Calculated properties

According to r²SCAN, K2GeTeO6 (No. 146) has a distance to the convex hull of 0.0 meV per atom, an atomisation energy per atom of 4.14 eV per atom, a ρ of 4.36 g cm⁻³ and a formation energy per atom including spin-orbit coupling of -1.646 eV per atom.

According to r2SCAN+rVV10, C4H3Cl2NS (No. 14) has a distance to the convex hull of 292 meV per atom, an atomisation energy per atom of 4.45 eV per atom and a ρ of 1.81 g cm⁻³.

At the r²SCAN level, Bi3SbO7 (P-1) shows a distance to the convex hull of 0.0 meV per atom, an atomisation energy per atom of 4.09 eV per atom, a ρ of 8.65 g cm⁻³ and a formation energy per atom including spin-orbit coupling of -1.291 eV per atom.

According to r²SCAN, NaCa2InF8 (No. 47) has a distance to the convex hull of 30 meV per atom, an atomisation energy per atom of 4.77 eV per atom and a ρ of 3.94 g cm⁻³.

According to r2SCAN+rVV10, C10H20N2O2 (No. 2) has a distance to the convex hull of 69 meV per atom, an atomisation energy per atom of 4.39 eV per atom and a ρ of 1.21 g cm⁻³.

According to r2SCAN+rVV10, Rb2DyHoTe4 (No. 10) (remark: 4f levels left out) has a distance to the convex hull of 0.0 meV per atom and a ρ of 5.75 g cm⁻³.

At the r2SCAN+U level, GdMo16O44 (No. 1) shows a distance to the convex hull of 2 meV per atom and a ρ of 4.17 g cm⁻³.

At the r2SCAN+rVV10 level, RbCuThSe3 (No. 63) shows a distance to the convex hull of 0.0 meV per atom, an atomisation energy per atom of 4.78 eV per atom, a ρ of 6.02 g cm⁻³ and a formation energy per atom including spin-orbit coupling of -1.538 eV per atom.

According to r²SCAN, SrFeN2 (No. 2) has a distance to the convex hull of 36 meV per atom, an atomisation energy per atom of 4.58 eV per atom and a ρ of 4.96 g cm⁻³.

At the r²SCAN level, orthorhombic aluminium tungstate shows a distance to the convex hull of 12 meV per atom, an atomisation energy per atom of 6.43 eV per atom, a ρ of 5.06 g cm⁻³ and a formation energy per atom including spin-orbit coupling of -2.585 eV per atom. Experimentally, it has a density of 5080 kg/m³.

At the r²SCAN level, CdAl4As4S (No. 160) shows a distance to the convex hull of 0.0 meV per atom, an atomisation energy per atom of 3.66 eV per atom and a ρ of 3.94 g cm⁻³.

At the r2SCAN+rVV10 level, C10H28Cl4N4O4 (No. 2) shows a distance to the convex hull of 315 meV per atom, an atomisation energy per atom of 3.87 eV per atom and a ρ of 1.47 g cm⁻³.

According to r2SCAN+rVV10, Cs2YGaI6 (Fm-3m) has a distance to the convex hull of 57 meV per atom, an atomisation energy per atom of 3.20 eV per atom, a ρ of 4.32 g cm⁻³ and a formation energy per atom including spin-orbit coupling of -1.416 eV per atom.

At the r²SCAN level, RbNa2Pu2O7 (No. 63) shows a distance to the convex hull of 83 meV per atom, an atomisation energy per atom of 4.97 eV per atom and a ρ of 6.65 g cm⁻³.

According to r2SCAN+rVV10, LiLaSnTe3 (P21/m) has a distance to the convex hull of 64 meV per atom, an atomisation energy per atom of 3.92 eV per atom, a ρ of 5.66 g cm⁻³ and a formation energy per atom including spin-orbit coupling of -1.102 eV per atom.

According to r2SCAN+rVV10, RaH2Br4 (No. 43) has a distance to the convex hull of 54 meV per atom, an atomisation energy per atom of 2.93 eV per atom, a ρ of 4.74 g cm⁻³ and a formation energy per atom including spin-orbit coupling of -1.168 eV per atom.

At the r2SCAN+rVV10 level, K2UOS3 (No. 71) shows a distance to the convex hull of 51 meV per atom, an atomisation energy per atom of 4.71 eV per atom, a ρ of 4.02 g cm⁻³ and a formation energy per atom including spin-orbit coupling of -1.889 eV per atom.

According to r²SCAN, Y5O4(TeO3)2Br3 (No. 12) has a distance to the convex hull of 0.0 meV per atom, an atomisation energy per atom of 5.70 eV per atom, a ρ of 5.24 g cm⁻³ and a formation energy per atom including spin-orbit coupling of -2.816 eV per atom.

At the r²SCAN level, Hg2AsP2Cl (No. 15) shows a distance to the convex hull of 26 meV per atom, an atomisation energy per atom of 2.24 eV per atom, a ρ of 6.77 g cm⁻³ and a formation energy per atom including spin-orbit coupling of -0.269 eV per atom.

At the r²SCAN level, elpasolite Cs2NaEuF6 shows a distance to the convex hull of 0.0 meV per atom, an atomisation energy per atom of 4.38 eV per atom and a ρ of 4.89 g cm⁻³.

At the r²SCAN level, RaGd2PtO5 (No. 127) shows a distance to the convex hull of 0.0 meV per atom, an atomisation energy per atom of 6.12 eV per atom, a ρ of 10.25 g cm⁻³ and a formation energy per atom including spin-orbit coupling of -2.854 eV per atom.

At the r2SCAN+rVV10 level, C15H19NO2S (P-1) shows a distance to the convex hull of 183 meV per atom, an atomisation energy per atom of 4.70 eV per atom and a ρ of 1.45 g cm⁻³.

At the r2SCAN+U level, Sr2Fe2(PO4)3F2 (No. 2) shows a distance to the convex hull of 35 meV per atom and a ρ of 3.75 g cm⁻³.

According to r2SCAN+rVV10, Tl3Tb2DySe6 (No. 12) (remark: 4f levels left out) has a distance to the convex hull of 0.0 meV per atom, a ρ of 7.60 g cm⁻³ and a formation energy per atom including spin-orbit coupling of -1.575 eV per atom.

According to r2SCAN+rVV10, AsP3 (Pm) has a distance to the convex hull of 40 meV per atom, an atomisation energy per atom of 3.38 eV per atom and a ρ of 3.29 g cm⁻³.

According to r2SCAN+rVV10, SiH (No. 164) has a distance to the convex hull of 49 meV per atom, an atomisation energy per atom of 3.53 eV per atom and a ρ of 1.49 g cm⁻³.

At the r2SCAN+rVV10 level, Rb2In2Sb2O (No. 12) shows a distance to the convex hull of 26 meV per atom, an atomisation energy per atom of 3.05 eV per atom, a ρ of 5.12 g cm⁻³ and a formation energy per atom including spin-orbit coupling of -0.848 eV per atom.

At the r2SCAN+U level, CaCoSi2O6 (No. 15) shows a distance to the convex hull of 0.0 meV per atom and a ρ of 3.75 g cm⁻³.

According to r²SCAN, DyYCu2O2Se2 (No. 99) (remark: 4f levels left out) has a distance to the convex hull of 12 meV per atom and a ρ of 7.23 g cm⁻³.

At the r2SCAN+U level, Cu2GaAlO2(AsO4)2 (P21) shows a distance to the convex hull of 0.0 meV per atom and a ρ of 4.20 g cm⁻³.

According to r2SCAN+U, AuU(PO4)2 (No. 12) has a distance to the convex hull of 39 meV per atom and a ρ of 4.84 g cm⁻³.

According to r2SCAN+rVV10, Tl2ZnGeS4 (No. 121) has a distance to the convex hull of 21 meV per atom, an atomisation energy per atom of 3.44 eV per atom, a ρ of 6.01 g cm⁻³ and a formation energy per atom including spin-orbit coupling of -0.557 eV per atom.